Q: What does r²SCAN+rVV10 give for La2TeI2 [R-3m, No. 166]?
A: The exfoliation energy is 13.0 meV/Å², the exfoliation energy is 46 meV/atom, the N(E_F) of the monolayer is 0.50 per eV per atom, the monolayer WF is 3.79 eV and the layer thickness z_max − z_min from atomic coordinates is 7.61 Å.

Task: estimate the r²SCAN+rVV10 result for Nb2TaIn2S6 [R32, No. 155].
Answer: exfoliation energy 26.7 meV/Å², exfoliation energy 71 meV/atom, N(E_F) of the monolayer 0.24 per eV per atom, monolayer WF 4.23 eV and layer thickness z_max − z_min from atomic coordinates 7.11 Å

Q: What does r²SCAN+rVV10 give for P [Pmna, No. 53]?
A: The exfoliation energy is 18.5 meV/Å², the exfoliation energy is 68 meV/atom, the exfoliation energy E_exf referenced to a more stable stacking sequence is 25.1 meV/Å², the monolayer E_vac − E_VBM is 5.19 eV and the monolayer EA is 4.16 eV.

Task: estimate the r²SCAN+rVV10 result for TlOCl [Pmmn, No. 59].
Answer: exfoliation energy 13.5 meV/Å², exfoliation energy 35 meV/atom and monolayer E_vac − E_VBM 7.83 eV

Q: What does r²SCAN+rVV10 give for Au4Mg2Sr2Ba3 [P-3m1, No. 164]?
A: The exfoliation energy is 36.9 meV/Å², the exfoliation energy is 65 meV/atom, the N(E_F) of the monolayer is 0.69 per eV per atom, the monolayer WF is 2.73 eV and the layer thickness z_max − z_min from atomic coordinates is 16.50 Å.

Q: What does r²SCAN+rVV10 give for SnYOS2 [P4/nmm, No. 129]?
A: The exfoliation energy is 28.3 meV/Å², the exfoliation energy is 40 meV/atom, the N(E_F) of the monolayer is 0.12 per eV per atom, the monolayer WF is 5.20 eV and the layer thickness z_max − z_min from atomic coordinates is 11.27 Å.

Q: What does r²SCAN+D4 give for Sb2AsS2 [C2/m]?
A: The exfoliation energy is 28.7 meV/Å².

Task: estimate the r²SCAN+rVV10 result for UHSBr [R3m, No. 160].
Answer: exfoliation energy 18.4 meV/Å², exfoliation energy 58 meV/atom, exfoliation energy E_exf referenced to a more stable stacking sequence 18.8 meV/Å², electrostatic potential step across the monolayer 1.14 eV and monolayer total magnetic moment 2 μB per formula unit

Q: What does r²SCAN+U+rVV10 give for WLi2Br6 [R-3, No. 148]?
A: The exfoliation energy is 12.8 meV/Å², the exfoliation energy is 54 meV/atom and the monolayer E_vac − E_VBM is 6.92 eV.

Task: estimate the r²SCAN+rVV10 result for WSeS [P-3m1, No. 164].
Answer: exfoliation energy 23.0 meV/Å², exfoliation energy 69 meV/atom, electrostatic potential step across the monolayer 0.72 eV, layer thickness z_max − z_min from atomic coordinates 3.23 Å and relaxation strain of the exfoliated layer 0.0 %